Calculated properties

YSc₃O₆ (space group P2₁/m) was studied in GW (G₀W₀@r2SCAN), where its calculated least direct gap equals 4.91 eV, its quasiparticle weight at valence top equals 0.77, its quasiparticle weight at conduction bottom equals 0.81, its calculated band gap with spin-orbit coupling equals 4.91 eV and its calculated least direct gap with spin-orbit coupling equals 4.91 eV. Within DFT-HSE06, Y₂BiSbO₈ (space group Cmmm) is found to have a calculated least direct gap of 1.94 eV, a calculated band gap with spin-orbit coupling of 1.98 eV and a calculated least direct gap with spin-orbit coupling of 1.98 eV. TlPt₂S₃ (space group R3̄m) was studied in DFT-HSE06, where its calculated least direct gap equals 1.53 eV, its calculated band gap with spin-orbit coupling equals 1.20 eV and its calculated least direct gap with spin-orbit coupling equals 1.20 eV. Within DFT-HSE06, C₁₄H₁₀BrN₃O₃ (space group P1) is found to have a calculated least direct gap of 3.20 eV and a calculated band gap with spin-orbit coupling of 3.05 eV. Within GW (G₀W₀@r2SCAN), half-Heusler HfRhSb is found to have a calculated least direct gap of 2.05 eV, a quasiparticle weight at valence top of 0.78, a quasiparticle weight at conduction bottom of 0.76 and a calculated least direct gap with spin-orbit coupling of 2.03 eV. Li3GdAt6 (space group C2) was studied in r2SCAN+rVV10, where its calculated least direct gap equals 2.22 eV and its calculated band gap with spin-orbit coupling equals 1.17 eV. ordered Rb₀.₅K₀.₅NaSe (space group P4mm) was studied in DFT-HSE06, where its calculated least direct gap equals 3.03 eV, its calculated band gap with spin-orbit coupling equals 2.86 eV and its calculated least direct gap with spin-orbit coupling equals 2.91 eV. C20H14Co (space group P-1) was studied in DFT-HSE06, where its calculated least direct gap equals 1.83 eV.